Computed values

Ru₂ScV (space group P4/mmm) was studied in r2SCAN, where its energy above the hull (EAH) equals 47 meV atom⁻¹, its E_coh equals 5.80 eV atom⁻¹, its DOS at the Fermi level equals 0.42 per eV per atom, its unrenormalized Sommerfeld coefficient γ0 equals 3.92 mJ/(mol K²) and its density equals 8.45 g/cm^3.
Within PBEsol+DMFT, PdCuO2 (space group C2/m) (on the lattice of PdAgO2) is found to have a linear specific heat coefficient γ of 1.712 mJ/(mol K²).